DFT results

1. monoclinic As2O3 [P21]: r²SCAN+rVV10 shifted to the HSE06 gap n at 589 nm along the indicatrix axis 25° from the crystallographic c axis 1.91, refractive index n along [010] at λ = 589 nm 1.99, index of refraction at 13° to the a-axis for a wavelength of 589 nm 2.02; vs experimental value: As2O3 (isotropic, octahedral form, Fd-3m): refractive index 1.755 (at 589 nm, made by sublimation)
2. Rb2PbP4O12 [I-4]: r²SCAN shifted to the HSE06 gap refractive index for 589 nm light polarised normal to the c axis 1.63, refractive index n in the crystallographic c direction at λ = 589 nm 1.65
3. tetragonal Rb3Cd2F7 [I4/mmm]: r²SCAN shifted to the HSE06 gap refractive index for 589 nm light polarised normal to the c axis 1.48, refractive index n in the crystallographic c direction at λ = 589 nm 1.49
4. Ca3Cu2Zn2As4 [P-3m1]: r²SCAN shifted to the HSE06 gap refractive index for 589 nm light polarised normal to the c axis 4.05, refractive index n in the crystallographic c direction at λ = 589 nm 3.74
5. triclinic C22H28I2N4Ni [P-1]: r²SCAN+rVV10 shifted to the HSE06 gap real part of the refractive index at 589 nm with the electric field 34° off the b axis 1.69, index of refraction at 52° to the a-axis for a wavelength of 589 nm 1.78, n at 589 nm along the indicatrix axis 35° from the crystallographic c axis 1.88
6. hexagonal NaBrF2 [P63/mmc]: r²SCAN shifted to the HSE06 gap refractive index for 589 nm light polarised normal to the c axis 1.45, refractive index n in the crystallographic c direction at λ = 589 nm 1.91
7. orthorhombic Ca3AlN3 [Cmcm]: r²SCAN shifted to the HSE06 gap refractive index for 589 nm light polarised parallel to the a-axis 3.12, refractive index n along [010] at λ = 589 nm 2.49, refractive index n in the crystallographic c direction at λ = 589 nm 2.51
8. trigonal Tl3Fe2PaO6 [P-3m1]: r²SCAN+U shifted to the HSE06 gap refractive index for 589 nm light polarised normal to the c axis 2.37, refractive index n in the crystallographic c direction at λ = 589 nm 3.09
9. orthorhombic La2Pr2O4Se3 [Amm2]: r²SCAN shifted to the HSE06 gap refractive index for 589 nm light polarised parallel to the a-axis 4.25, refractive index n along [010] at λ = 589 nm 2.39, refractive index n in the crystallographic c direction at λ = 589 nm 2.31
10. NaCaSmBr6 [P-31c]: r²SCAN+rVV10 shifted to the HSE06 gap refractive index for 589 nm light polarised normal to the c axis 1.84, refractive index n in the crystallographic c direction at λ = 589 nm 1.82
11. Sr4Fe3MoO12 [P4/mmm]: r²SCAN+U shifted to the HSE06 gap refractive index for 589 nm light polarised normal to the c axis 1.95, refractive index n in the crystallographic c direction at λ = 589 nm 2.60
12. monoclinic RaLa2F8 [C2/m]: r²SCAN shifted to the HSE06 gap n at 589 nm along the indicatrix axis 30° from the crystallographic c axis 1.56, index of refraction at 19° to the a-axis for a wavelength of 589 nm 1.57, refractive index n along [010] at λ = 589 nm 1.58
13. orthorhombic BiInS [Pnma]: r²SCAN+rVV10 shifted to the HSE06 gap refractive index for 589 nm light polarised parallel to the a-axis 4.24, refractive index n along [010] at λ = 589 nm 3.90, refractive index n in the crystallographic c direction at λ = 589 nm 4.03
14. triclinic LiAg2(BF4)F2 [P1]: r²SCAN shifted to the HSE06 gap refractive index at 589 nm nearly normal to the ab plane 1.54, real part of the refractive index at 589 nm with the electric field 26° off the b axis 1.59, index of refraction at 24° to the a-axis for a wavelength of 589 nm 1.60
15. BiBO3 [P21/c]: r²SCAN shifted to the HSE06 gap n at 589 nm along the indicatrix axis 52° from the crystallographic c axis 2.03, refractive index n along [010] at λ = 589 nm 2.08, index of refraction at 33° to the a-axis for a wavelength of 589 nm 2.12
16. Ba3Y2H2O5 [Imm2]: r²SCAN shifted to the HSE06 gap refractive index for 589 nm light polarised parallel to the a-axis 1.96, refractive index n along [010] at λ = 589 nm 1.94, refractive index n in the crystallographic c direction at λ = 589 nm 1.94
17. Li5CrBr8 [Cmmm]: r²SCAN+U shifted to the HSE06 gap refractive index for 589 nm light polarised parallel to the a-axis 1.96, refractive index n along [010] at λ = 589 nm 1.96, refractive index n in the crystallographic c direction at λ = 589 nm 1.97
18. monoclinic Na3TlIn2Br6 [C2/m]: r²SCAN+rVV10 shifted to the HSE06 gap refractive index n along [010] at λ = 589 nm 2.10, index of refraction at 51° to the a-axis for a wavelength of 589 nm 2.10, n at 589 nm along the indicatrix axis 33° from the crystallographic c axis 2.17
19. monoclinic Na3Ca2SbS6 [C2/m]: r²SCAN shifted to the HSE06 gap n at 589 nm along the indicatrix axis 37° from the crystallographic c axis 2.48, index of refraction at 18° to the a-axis for a wavelength of 589 nm 2.74, refractive index n along [010] at λ = 589 nm 2.75
20. CuScW2O8 [C2/c]: r²SCAN shifted to the HSE06 gap n at 589 nm along the indicatrix axis 33° from the crystallographic c axis 3.03, refractive index n along [010] at λ = 589 nm 3.19, index of refraction at 34° to the a-axis for a wavelength of 589 nm 3.77
21. orthorhombic RbSm2Ag3Se5 [Cmcm]: r²SCAN+rVV10 shifted to the HSE06 gap refractive index for 589 nm light polarised parallel to the a-axis 2.97, refractive index n along [010] at λ = 589 nm 2.92, refractive index n in the crystallographic c direction at λ = 589 nm 3.09
22. orthorhombic Cs2RhOCl5 [Cmcm]: r²SCAN+rVV10 shifted to the HSE06 gap refractive index for 589 nm light polarised parallel to the a-axis 2.04, refractive index n along [010] at λ = 589 nm 2.18, refractive index n in the crystallographic c direction at λ = 589 nm 2.06
23. trigonal KNaRuBr6 [P312]: r²SCAN+rVV10 shifted to the HSE06 gap refractive index for 589 nm light polarised normal to the c axis 2.32, refractive index n in the crystallographic c direction at λ = 589 nm 2.30
24. trigonal AcSnRuO6 [P-31c]: r²SCAN shifted to the HSE06 gap refractive index for 589 nm light polarised normal to the c axis 2.32, refractive index n in the crystallographic c direction at λ = 589 nm 2.21